| Crystal | Space group | System | Theory | Remark | Midgap formation energy [eV] |
|---|---|---|---|---|---|
| vysotskite (palladium monosulfide) | - | S-site Se (SeS), Δμ at the growth limit of lowest defect ΔH_f | r2SCAN with HSE06 band edges | - | 0.11 |
| Ca3Al2O6 | I4/mmm | interstitial O, in the growth that favours it most | r2SCAN with HSE06 band edges | further charges may be stable | -1.53 |
| hafnium zirconium platinum antimonide Hf₂ZrPt₄Sb₄ | No. 121 | Sb-site O (OSb), Wyckoff 4c, x = 0, y = 0.5, z = 0, in the chemical potential limit that most favors the defect | r2SCAN with HSE06 band edges | further charges may be stable | 5.33 |
| Sr₂(NO₃)(OH)₃ | No. 189 | O-site S (SO), 3f position, fractional coordinates 0.81, 0, 0, host decomposition products as atomic reservoirs | r2SCAN with HSE06 band edges | further charges may be stable | 8.61 |
| γ-trisilicon tetranitride | - | N-site S (SN), Δμ at the growth limit of lowest defect ΔH_f | r2SCAN with HSE06 band edges | - | 3.45 |
| 6H-SiC | P63mc | interstitial Si, in the growth that favours it most | r2SCAN with HSE06 band edges | further charges may be stable | 7.79 |
| Al₁₇O₂₁N₃ | No. 1 | Al-site Fe (FeAl), Wyck. 1a, frac. coords. 0.0 1.0 0.51, most defect-favoring growth limit | r2SCAN with HSE06 band edges | - | 2.20 |
| SrMg3SiN4 | I41/a | Sr vacancy, in the growth that favours it most | r2SCAN with HSE06 band edges | further charges may be stable | 1.78 |
| ZrGeTe4 | Cmc21 | Zr vacancy, in the growth that favours it most | r2SCAN+rVV10 with HSE06 band edges | - | 1.15 |
| ordered Sb₂Se₀.₇₅S₂.₂₅ | No. 2 | Se-on-Sb antisite defect (SeSb), 2i, frac. coords. 0.36 0.17 0.47, growth conditions minimizing the defect's E_form | r2SCAN+rVV10 with HSE06 band edges | - | 0.47 |
| C₂H₈NNaO₆P₂ | No. 2 | Na monovacancy (VNa), chemical potentials set by the host's decomposition products | r2SCAN+rVV10 with HSE06 band edges | further charges may be stable | 0.78 |
| Bi2In4S9 | P-3c1 | S on In's site, site 4d at 1/3 2/3 0.02, in the growth that favours it most | r2SCAN with HSE06 band edges | further charges may be stable | 1.52 |
| Ca2MgO3 | P-3m1 | interstitial H, in the growth that favours it most | r2SCAN with HSE06 band edges | - | 1.42 |
| ordered Ga₀.₅Al₀.₅N | No. 156 | Al-site Mg (MgAl), Δμ at the growth limit of lowest defect ΔH_f | r2SCAN with HSE06 band edges | further charges may be stable | 0.57 |
| Cu₂CdSiSe₃S | No. 8 | Si-site Al (AlSi), Δμ at the growth limit of lowest defect ΔH_f | r2SCAN with HSE06 band edges | - | 0.43 |
| α-diarsenic tritelluride | - | Te-site Sb (SbTe), 4i, frac. coords. 0.28 0 0.34, growth conditions minimizing the defect's E_form | r2SCAN+rVV10 with HSE06 band edges | further charges may be stable | 0.78 |
| zinc gallium aluminum oxide ZnGaAlO₄ | No. 74 | Ga monovacancy (VGa), Δμ at the growth limit of lowest defect ΔH_f | r2SCAN with HSE06 band edges | - | 4.26 |
| SrBiO₂Br | No. 63 | Bi-site Tm (TmBi), Δμ at the growth limit of lowest defect ΔH_f | r2SCAN with HSE06 band edges | - | 0.94 |
| ordered Ga₀.₂₅Al₀.₇₅Sb | No. 215 | Sb-site C (CSb), Δμ at the growth limit of lowest defect ΔH_f | r2SCAN+rVV10 with HSE06 band edges | - | 1.80 |
| Sr2CrN3 | P-1 | C on N's site, site 2i at 0.31 0.92 0.49, in the growth that favours it most | r2SCAN with HSE06 band edges | - | 0.54 |
| antiperovskite Ca₃BiN | - | N monovacancy (VN), Δμ at the growth limit of lowest defect ΔH_f | r2SCAN with HSE06 band edges | further charges may be stable | -0.39 |
| clinopyroxene CaZnGe₂O₆ | - | Ca monovacancy (VCa), Δμ at the growth limit of lowest defect ΔH_f | r2SCAN with HSE06 band edges | further charges may be stable | 2.38 |
| AgHg₂BS₄ | No. 31 | Ag-on-Hg antisite defect (AgHg), Δμ at the growth limit of lowest defect ΔH_f | r2SCAN with HSE06 band edges | - | 0.15 |
| C₁₇H₁₀AgF₅N₄O₂ | No. 2 | F-site S (SF), Wyckoff position 2i (0.39, 0.67, 0.2), chemical potentials set by the decomposition products | r2SCAN+rVV10 with HSE06 band edges | - | 1.63 |